Simulation summary

At the r²SCAN level, AgCdO2 [No. 12] shows an energy above the convex hull of 6 meV per atom, an atomization energy per atom of 3.11 eV per atom and a crystal density of 8.05 g/cm³. When Ba2S3 (I41md) is measured, the density is 4.13 g/cm³ (single crystal, X-ray density, X-ray diffraction). At the r2SCAN+rVV10 level, Ba2S3 [No. 8] shows an energy above the convex hull of 86 meV per atom, an atomization energy per atom of 4.65 eV per atom and a crystal density of 3.99 g/cm³. At the r2SCAN+U level, Ti3V2W(PO4)6 [No. 146] shows an energy above the convex hull of 27 meV per atom and a crystal density of 3.70 g/cm³. At the r2SCAN+U+rVV10 level, CsMgVI6 [No. 5] shows an energy above the convex hull of 67 meV per atom, a crystal density of 4.04 g/cm³ and a SOC-corrected formation energy of -1.004 eV per atom. According to r2SCAN+U+rVV10, RbTl2VI6 [No. 146] has an energy above the convex hull of 80 meV per atom, a crystal density of 5.08 g/cm³ and a SOC-corrected formation energy of -0.752 eV per atom. According to r²SCAN, NaPrS2 [No. 166] (remark: 4f levels left out) has an energy above the convex hull of 0.0 meV per atom and a crystal density of 3.80 g/cm³. According to r²SCAN, NaAgCaF4 [No. 74] has an energy above the convex hull of 87 meV per atom, an atomization energy per atom of 4.27 eV per atom and a crystal density of 3.70 g/cm³. At the r²SCAN level, AgMg2InS4 [Cm] shows an energy above the convex hull of 37 meV per atom, an atomization energy per atom of 3.65 eV per atom and a crystal density of 3.52 g/cm³. At the r2SCAN+U level, Ni2MnGeO6 [No. 146] shows an energy above the convex hull of 79 meV per atom and a crystal density of 6.01 g/cm³. At the r²SCAN level, Na(ClO2)F2 [No. 63] shows an energy above the convex hull of 39 meV per atom, an atomization energy per atom of 2.77 eV per atom and a crystal density of 2.36 g/cm³. According to r2SCAN+rVV10, CsCdAlSb2 [No. 67] has an energy above the convex hull of 60 meV per atom, an atomization energy per atom of 2.64 eV per atom, a crystal density of 4.83 g/cm³ and a SOC-corrected formation energy of -0.355 eV per atom. At the r²SCAN level, Li2PbThS4 [No. 10] shows an energy above the convex hull of 60 meV per atom, an atomization energy per atom of 4.51 eV per atom, a crystal density of 5.29 g/cm³ and a SOC-corrected formation energy of -1.508 eV per atom. According to r²SCAN, Na2ZnSbH [No. 11] has an energy above the convex hull of 20 meV per atom, an atomization energy per atom of 2.07 eV per atom, a crystal density of 3.51 g/cm³ and a SOC-corrected formation energy of -0.370 eV per atom. According to r2SCAN+rVV10, Cs4Pr3BiS8 [No. 166] (remark: 4f levels left out) has an energy above the convex hull of 1 meV per atom, a crystal density of 4.74 g/cm³ and a SOC-corrected formation energy of -1.803 eV per atom. At the r²SCAN level, SrAg2F4 [No. 12] shows an energy above the convex hull of 126 meV per atom, an atomization energy per atom of 3.93 eV per atom and a crystal density of 4.98 g/cm³. According to r2SCAN+rVV10, USb2S6 [No. 12] has an energy above the convex hull of 125 meV per atom, an atomization energy per atom of 4.01 eV per atom, a crystal density of 4.77 g/cm³ and a SOC-corrected formation energy of -0.685 eV per atom. At the r²SCAN level, BaCuO2(O2) [No. 2] shows an energy above the convex hull of 83 meV per atom, an atomization energy per atom of 4.17 eV per atom and a crystal density of 4.91 g/cm³. According to r2SCAN+rVV10, Tl2BeSnS4 [I-4] has an energy above the convex hull of 73 meV per atom, an atomization energy per atom of 3.67 eV per atom, a crystal density of 5.67 g/cm³ and a SOC-corrected formation energy of -0.584 eV per atom. At the r²SCAN level, Ba3Cr2S6 [No. 167] shows an energy above the convex hull of 26 meV per atom, an atomization energy per atom of 4.60 eV per atom and a crystal density of 4.48 g/cm³. According to r²SCAN, Ba2Mg12Ge7 [No. 147] has an energy above the convex hull of 15 meV per atom, an atomization energy per atom of 2.89 eV per atom and a crystal density of 3.77 g/cm³. According to r2SCAN+rVV10, C4H9N4Sb [No. 2] has an energy above the convex hull of 255 meV per atom, an atomization energy per atom of 4.10 eV per atom, a crystal density of 2.12 g/cm³ and a SOC-corrected formation energy of 0.006 eV per atom. According to r2SCAN+rVV10, Fr2NbBr5Cl [No. 107] has an energy above the convex hull of 1 meV per atom, a crystal density of 5.18 g/cm³ and a SOC-corrected formation energy of -1.641 eV per atom. In the lab, BaCl2 (Pnma) shows a cohesive energy of 305.5 kcal/mol and a density of 3.9 g/cm³ (given as relative density). According to r2SCAN+rVV10, cubic BaCl2 [Fm-3m] has an energy above the convex hull of 15 meV per atom, an atomization energy per atom of 4.63 eV per atom and a crystal density of 3.57 g/cm³. At the r2SCAN+rVV10 level, C8H7BrO4 [No. 14] shows an energy above the convex hull of 276 meV per atom, an atomization energy per atom of 4.91 eV per atom and a crystal density of 1.98 g/cm³.